r²SCAN with HSE06 band edges predicts that a Nb-on-W substitution in hexagonal Tb3WO6(BO3) (#173) (remark: further charges may be stable) has a ZPL energy for electron capture by the 0 charge state of 3.83 eV, a reorganisation energy λ for electron capture by a centre of charge 0 of 1.25 eV, an average phonon energy ⟨ħω⟩ for electron trapping at a defect of charge 0 of 55 meV, a Huang–Rhys factor S (lower bound, electron capture, q = 0) of 22.8, a configuration-coordinate crossing-point barrier for electron capture by the 0 charge state of 1.34 eV and a luminescence band maximum for radiative capture of an electron by the defect with charge 0 of 2.59 eV.
r²SCAN predicts that InAl3N4 (Amm2) (-0.8% uniaxial strain along [100]) has an average volume per atom of 11.6 A^3/atom.
r²SCAN with HSE06 band edges predicts that a Mn-on-Zr substitution in monoclinic lanthanum zirconium oxide (#12) has a ZPL for capture of a valence-band hole (initial charge state -1) of 2.84 eV, a reorganisation energy λ for hole capture by a centre of charge -1 of 1.34 eV, an average phonon energy ⟨ħω⟩ for hole trapping at a defect of charge -1 of 58 meV, a classical activation energy for non-radiative capture of a hole by the defect with charge -1 of 0.42 eV, a PL peak position for radiative hole capture by the -1 charge state of 1.49 eV and an emission linewidth at 300 K for hole capture by the -1 charge state of 0.73 eV.
r²SCAN predicts that the H interstitial in monoclinic intermetallic Sr3Ni2In3 (#12) has an E_bind (single H interstitial) of 0.45 eV, a ΔV on adding one H atom of 2.4 Å3 and a M_tot(host cell + one H atom) − M_tot(host cell) of 0.00 Bohr magnetons.
r²SCAN gives trigonal InAl3Sb2P2 (#156) (+1.5% uniaxial strain along [1-100], other dimensions held) a lowest ω_opt(Γ) (< 0 if imaginary) of 42.79 cm⁻¹.
r²SCAN+rVV10 predicts that glassy zirconium bismuth niobium oxide (Zr0.5Bi0.39Nb0.11O1.86) (remark: a learned potential made the glass) has a harmonic phonon specific heat at 500 K of 0.388 J/g·K and a harmonic phonon specific heat at 600 K of 0.399 J/g·K.
r²SCAN gives Zr2RuGa3 (P63/mmc) a R at λ = 450 nm of 47 %, a R at λ = 550 nm of 49 %, a R at λ = 633 nm of 53 % and a R at λ = 650 nm of 54 %.
r²SCAN+rVV10 gives SiB3 (010) covered by Ta3B2 (100), coincidence cell 2 a minimum distance across the interface d_min of 1.99 Å and an interface dipole of -1.20 eV.